First-principles data

MgAl2Ge2 in P-3m1
functional: DFT-r2SCAN
ΔE_hull: 0.0 meV/atom
atomisation energy per atom: 3.46 eV/atom
D(EF): 0.09 per eV per atom
bare electronic specific heat coefficient γ: 1.05 mJ/(mol K²)
density: 3.78 g/cc

SrZn2AlSn in I4mm
functional: DFT-r2SCAN
ΔE_hull: 39 meV/atom
atomisation energy per atom: 2.67 eV/atom
D(EF): 0.24 per eV per atom
bare electronic specific heat coefficient γ: 2.80 mJ/(mol K²)
density: 5.37 g/cc
SOC-corrected formation energy: -0.354 eV/atom

Ba2Ag in Pnma, #62
functional: r2SCAN+rVV10
ΔE_hull: 7 meV/atom
atomisation energy per atom: 2.70 eV/atom
D(EF): 0.92 per eV per atom
bare electronic specific heat coefficient γ: 6.51 mJ/(mol K²)
density: 4.68 g/cc

FeCo5Ni2 in I4/mmm, #139
functional: DFT-r2SCAN
ΔE_hull: 79 meV/atom
atomisation energy per atom: 4.69 eV/atom
D(EF): 0.95 per eV per atom
bare electronic specific heat coefficient γ: 17.92 mJ/(mol K²)
density: 8.96 g/cc

Ba3Au2 in R-3
functional: DFT-r2SCAN
ΔE_hull: 0.0 meV/atom
atomisation energy per atom: 3.25 eV/atom
D(EF): 0.84 per eV per atom
bare electronic specific heat coefficient γ: 9.85 mJ/(mol K²)
density: 7.02 g/cc
SOC-corrected formation energy: -0.657 eV/atom

MoCo2Zn in P4/mmm, #123
functional: DFT-r2SCAN
ΔE_hull: 72 meV/atom
atomisation energy per atom: 4.10 eV/atom
D(EF): 0.47 per eV per atom
bare electronic specific heat coefficient γ: 4.44 mJ/(mol K²)
density: 9.19 g/cc

CaMg14Co in Pm
functional: DFT-r2SCAN
ΔE_hull: 98 meV/atom
atomisation energy per atom: 1.85 eV/atom
D(EF): 0.39 per eV per atom
bare electronic specific heat coefficient γ: 14.7 mJ/(mol K²)
density: 2.01 g/cc

AuAl7 in Fm-3m
functional: DFT-r2SCAN
ΔE_hull: 110 meV/atom
atomisation energy per atom: 3.64 eV/atom
D(EF): 0.28 per eV per atom
bare electronic specific heat coefficient γ: 5.20 mJ/(mol K²)
density: 5.04 g/cc
SOC-corrected formation energy: -0.079 eV/atom

Ni6AlAs in P4/mmm
functional: DFT-r2SCAN
ΔE_hull: 28 meV/atom
atomisation energy per atom: 4.59 eV/atom
D(EF): 0.58 per eV per atom
bare electronic specific heat coefficient γ: 10.88 mJ/(mol K²)
density: 8.55 g/cc

Ca2CuAu in Amm2, #38
functional: DFT-r2SCAN
ΔE_hull: 20 meV/atom
atomisation energy per atom: 3.36 eV/atom
D(EF): 0.55 per eV per atom
bare electronic specific heat coefficient γ: 5.16 mJ/(mol K²)
density: 5.78 g/cc
SOC-corrected formation energy: -0.502 eV/atom

LaFe2Al3 in Cmcm, #63
functional: DFT-r2SCAN
ΔE_hull: 51 meV/atom
atomisation energy per atom: 4.34 eV/atom
D(EF): 0.57 per eV per atom
bare electronic specific heat coefficient γ: 8.04 mJ/(mol K²)
density: 5.10 g/cc

Sc2CoZn in P4/mmm, #123
functional: DFT-r2SCAN
ΔE_hull: 0.0 meV/atom
atomisation energy per atom: 3.94 eV/atom
D(EF): 0.51 per eV per atom
bare electronic specific heat coefficient γ: 4.84 mJ/(mol K²)
density: 5.19 g/cc

NiPdPtZn in I-4m2, #119
functional: DFT-r2SCAN
ΔE_hull: 41 meV/atom
atomisation energy per atom: 4.31 eV/atom
D(EF): 0.74 per eV per atom
bare electronic specific heat coefficient γ: 6.96 mJ/(mol K²)
density: 13.05 g/cc
SOC-corrected formation energy: -0.324 eV/atom

Hf2In in P63/mmc, #194
functional: DFT-r2SCAN
ΔE_hull: 45 meV/atom
atomisation energy per atom: 5.22 eV/atom
D(EF): 1.02 per eV per atom
bare electronic specific heat coefficient γ: 7.20 mJ/(mol K²)
density: 12.11 g/cc
SOC-corrected formation energy: -0.176 eV/atom

TbCo9Si2 in I41/amd, #141
functional: DFT-r2SCAN
ΔE_hull: 94 meV/atom
D(EF): 0.72 per eV per atom
bare electronic specific heat coefficient γ: 20.3 mJ/(mol K²)
density: 8.45 g/cc
total magnetization excluding 4f moments: 12.74 μB per formula unit

LaPt2Au3 in Imm2
functional: DFT-r2SCAN
ΔE_hull: 0.0 meV/atom
atomisation energy per atom: 4.97 eV/atom
D(EF): 0.18 per eV per atom
bare electronic specific heat coefficient γ: 2.46 mJ/(mol K²)
density: 15.96 g/cc
SOC-corrected formation energy: -0.688 eV/atom